compound  space group  system  observed  functional  remark  result
ZnCdO2  Pna21  In at the Cd position, at the chemical potential limit most favorable to the defect  -  r2SCAN with HSE06 band edges  Its formation energy is below zero at every Fermi level, so either the crystal takes up this defect in bulk, or a competing phase that would limit it isn't listed  formation energy with Fermi level in mid gap -1.16 eV
La7Li8Ge10  Cmmm  -  -  r2SCAN  -  interband ε2 (0.5 eV) 28; interband ε2 (0.75 eV) 18; interband ε2 (1 eV) 13; interband ε2 (1.25 eV) 13; interband ε2 (1.5 eV) 13; interband ε2 (2 eV) 17
R-3c Ti2O3(0001) on Fm-3m YSb(100)  -  -  -  r2SCAN+rVV10  -  work of separation 1.16 J/m²; shortest distance across 2.56 Å; contact potential -0.42 eV
W4Se5S3  R3m  -  -  r2SCAN+rVV10  -  bulk modulus 54 GPa
RhTe6Br3  R-3c  at 300 kelvin  -  r2SCAN+rVV10  -  lattice thermal conductivity within one 100 nm grain (a) 0.38 W/(m K); lattice thermal conductivity within one 100 nm grain (b) 0.38 W/(m K); lattice thermal conductivity within one 100 nm grain (c) 1.7 W/(m K)
HoO2H2Cl  P21/m  -  -  r2SCAN and r2SCAN+rVV10  -  electronic permittivity 3.34; ionic permittivity 6.16; refractive index 1.83; birefringence 0.064; reflectance below the gap 0.085; electronic polarisability 7.17 Å³ per formula unit
Zr2SiAs3  P-4m2  -  -  r2SCAN  -  bulk modulus 120 GPa
AuLa6Te2  P-62m  -  -  r2SCAN+rVV10  -  states at the Fermi level per eV per atom of its element (La 5d) 0.94; states at the Fermi level per eV per atom of its element (La 4f) 0.10; states at the Fermi level per eV per atom of its element (Au 5d) 0.080; states at the Fermi level per eV per atom of its element (Te 5s) 0.013; states at the Fermi level per eV per atom of its element (Te 5p) 0.068
orthorhombic SnS  Pnma  biaxial ε∥ = +2%, (100) plane  unstrained SnS (orthorhombic, Pnma): smallest direct gap = 1.3 eV (approximate)  GW (G0W0 from HSE06)  doubtful: the result may owe much to the strain of another method's geometry  calculated smallest direct gap 1.922 eV
double perovskite La2MgGeO6  -  -  -  PBEsol  -  static dielectric constant 27.7
Al4NiCo2Ir  R-3m  Zn at the Al position (next to 6 Al, 4 Co, 3 Ir and 1 Ni), 1 in every 16 substituted  -  PBEsol+DMFT  -  largest lasting moment of a d shell in the paramagnet 0.347 μB; largest instantaneous moment of a d shell 1.353 μB
Eu3Ba3NaSi6O20  Ama2  -  -  r2SCAN  -  hole mass (along a) 10 m_e; hole mass (along c) 44 m_e
PtTa2S7  C2/m  -  -  r2SCAN+rVV10  -  formation energy -0.86 eV per atom
Rh2MoB4  Immm  -  -  r2SCAN  -  reflectance (450 nm) 54 %; reflectance (550 nm) 55 %; reflectance (633 nm) 54 %; reflectance (650 nm) 55 %
zinc-blende InP  -  C at the P position paired with a vacancy on the In sublattice  -  HSE06  C_P–v_In can rearrange into a lower defect; v_In can rearrange into a lower defect  binding energy (positive if they attract) (C_P(-1) + v_In(-2) → C_P–v_In(-3)) -0.26 eV
Zn15Au2Zr2  R-3m  -  -  r2SCAN  -  field gradient Vzz (Zr) -1.33 ×10²¹ V/m²; field gradient's asymmetry (Zr) 0.00; quadrupole coupling size (Zr) 5.65 MHz; highest NQR line (Zr) 1.69 MHz
C36H26S4  P-1  -  -  r2SCAN+rVV10  -  electron mass (at 7° from b) 0.75 m_e; electron mass (at 11° from the normal to the bc plane) 2.9 m_e
Co3Ag2F8  C2/m  -  -  r2SCAN+U  -  electron density of states mass 0.35 m_e; effective density of conduction states at 300 K 5.1e+18 per cm³; distance to the next conduction band of its spin 4.13 eV; distance to the conduction bottom of the other spin 0.15 eV; hole mass 8.5 m_e; hole density of states mass 6.2 m_e
CuGePS  R3m  +3.38% shear deformation between [1-100] and [11-20]  -  HISS  doubtful  calculated smallest direct gap 1.088 eV
Sr2CoN  P4/mmm  -  -  r2SCAN + spin-orbit coupling  -  orbital moments (spins along a, Co) 0.056 μB
FeCrB2  Amm2  -  -  r2SCAN + spin-orbit coupling  -  spin magnetisation 0.99 T
TaDyN2  Pnma  (014)-oriented surface  -  r2SCAN  -  work function 3.50 eV
Al5Ni2TaTi2  P4/mbm  (100)-oriented surface, 4.3 Å thin film  -  HSE12s  -  density of states within about 0.2 eV of the Fermi level 0.474 states/eV per atom
MoSi2(001)/orthorhombic BaTiO3(100) interface  -  -  -  r2SCAN+rVV10  -  shortest distance across 1.69 Å; interface dipole 0.47 eV
SnGe5C2  P1  neutral Ge-on-C antisite defect (next to 4 Ge), 32-atom host supercell  -  GFN1-xTB (tight binding)  -  density of states within about 0.4 eV of the Fermi level 0.092 states/eV per atom
ZnRu6Hf5  Immm  -  -  r2SCAN  -  reflectance (450 nm) 46 %; reflectance (550 nm) 48 %; reflectance (633 nm) 49 %; reflectance (650 nm) 49 %
Ag2CuTaS4  Pmn21  -  -  r2SCAN  -  mean phonon frequency (Ag) 67 cm-1; mean phonon frequency (Cu) 111 cm-1; mean phonon frequency (Ta) 139 cm-1; mean phonon frequency (S) 260 cm-1
RuSc3Si3  Pnma  -  -  r2SCAN  -  density 4.44 g/cm³; energy above competing phases -6 meV/atom; cohesive energy 5.55 eV/atom; states at Fermi level 0.44 per eV per atom
Y5CaSe6  C2/m  -  -  r2SCAN  -  formation energy -2.05 eV per atom
Ga2RhLa3  Pnma  -  -  r2SCAN  -  states at the Fermi level per eV per atom of its element (La 5d) 0.71; states at the Fermi level per eV per atom of its element (La 4f) 0.084; states at the Fermi level per eV per atom of its element (Rh 4d) 0.37; states at the Fermi level per eV per atom of its element (Ga 4s) 0.017; states at the Fermi level per eV per atom of its element (Ga 4p) 0.83
ReFrBr6  C2/c  -  -  r2SCAN+rVV10  -  field gradient Vzz (Fr) -3.77 ×10²¹ V/m²; field gradient's asymmetry (Fr) 0.01; field gradient Vzz (Re) 8.63 ×10²¹ V/m²; field gradient's asymmetry (Re) 0.51; quadrupole coupling size (Re) 405 MHz; highest NQR line (Re) 116 MHz
C15H10BF2N3O2  P-1  -  -  r2SCAN+rVV10  -  mean Bader basin volume (C) 10.6 Å³; mean Bader basin volume (H) 5.9 Å³; mean Bader basin volume (B) 1.2 Å³; mean Bader basin volume (O) 16.1 Å³; mean Bader basin volume (N) 10.8 Å³; mean Bader basin volume (F) 16.4 Å³